Computed values

Within r2SCAN+rVV10, In₇AlP₈ (F4̄3m) is found to have a shear modulus of 35 GPa and a Young's modulus of 92 GPa.

SrInRuO5 (Pbam) was studied in r2SCAN meta-GGA, where its net moment equals 0.0 μB per atom.

Ti₃PtS₈ (P3̄m1) was studied in HSE06+D3(BJ) (remark: doubtful: it includes the strain energy of another functional's geometry), where its energy of formation equals -1.3 eV per atom.

Within r2SCAN+U+rVV10, Cs₃InV₂Cl₉ (C2/m) is found to have an electron density of states mass of 11 m_e, an effective density of conduction states at 300 K of 9e+20 per cm³, a distance to the next conduction band of its spin of 1.86 eV, a hole mass of 40 m_e, a hole density of states mass of 9.9 m_e and an effective density of valence states at 300 K of 7.8e+20 per cm³.

Ag₃NbTe₂S₂ (Cmm2) was studied in r2SCAN and r2SCAN+rVV10 (remark: signs depend on the cell's orientation), where its Pockels coefficient (r51) equals -1.61 pm/V, its Pockels coefficient (r33) equals 1.19 pm/V, its Pockels coefficient (r13) equals -0.36 pm/V, its Pockels coefficient (r42) equals -0.23 pm/V and its Pockels coefficient (r23) equals -0.01 pm/V.

Within r2SCAN+rVV10, BaAl₂Se₂S₂ (Cccm) is found to have a bulk modulus of 36 GPa.

Within r2SCAN+rVV10, amorphous In67Ga33 oxide (remark: a learned potential made the glass) is found to have a Cahill-Pohl minimum thermal conductivity at 300 K of 0.89 W/(m K), a Cahill-Pohl minimum thermal conductivity at high temperature of 0.98 W/(m K), a longitudinal speed of sound of 4.79 km/s and a transverse speed of sound of 2.45 km/s.

Within r2SCAN meta-GGA, Ca₄Ni₃Cu (Pmm2) is found to have a reflectance (450 nm) of 50 %, a reflectance (550 nm) of 51 %, a reflectance (633 nm) of 50 % and a reflectance (650 nm) of 51 %.